Calculations on InFe2Nb2 (P4/mbm) with r2SCAN yield a cell volume V of 154.1 Å³ and a number of atoms in the cell of 10.
With revPBE+D3(BJ), we obtain for ZnSiN2 (P3m1) a unit-cell volume of 41.54 Å³, a number of atoms in the cell of 4 and a volume per atom of 10.38 Å³.
With r2SCAN, we obtain for BaTiO3 (Amm2) a unit-cell volume (10 atoms) of 130.2 Å³.
With r2SCAN, we obtain for BeSc2S4O16 (P-4) a unit cell volume (23 atoms) of 335.8 Å³.
Calculations on Ag2Ra3O4Br2 (I4/mmm) with rev-vdW-DF2 yield a conventional cell volume (Z = 2) of 478.5 Å³.
Calculations on ZrHfS3Se (P3m1) with MACE-MPA-0+D3(BJ) (machine-learned potential) yield a unit-cell volume of 134.5 Å³ and a number of formula units Z of 1.
Calculations on FeRhSr2Si2 (P-4m2) with GAM yield a volume of the conventional unit cell (6 atoms) of 143.2 Å³.
Calculations on In5Rh6Mg (Cmmm) with r2SCAN yield a conventional cell volume (24 atoms) of 387.8 Å³ and a volume per atom of 16.16 Å³.
Calculations on CoVZr (Imma) with r2SCAN yield a conventional cell volume (Z = 4) of 178.9 Å³.
Calculations on Sn6Ir4Ba (I-42m) with r2SCAN yield a unit-cell volume (22 atoms) of 490.2 Å³ and a volume per atom of 22.28 Å³.
With PBEsol, we obtain for Mn2InYO7 (Imma) a unit cell volume (Z = 4) of 467.8 Å³.
Calculations on Ga7P6As (R3m) with LDA yield a unit cell volume (hexagonal axes, Z = 3) of 842.3 Å³ and a volume per atom of 20.05 Å³.